{"formula": "CuSe", "sg": "F-43m, no. 216", "measured": "CuSe (α, P63/mmc): formation enthalpy -39.5 kJ/mol, or -0.205 eV/atom (298.15 K, direct synthesis calorimetry)", "xc": "r2SCAN", "formation enthalpy [eV per atom]": -0.2}
{"formula": "Ni3SiH", "sg": "P4/mbm, no. 127", "xc": "r2SCAN", "formation enthalpy [eV per atom]": -0.3}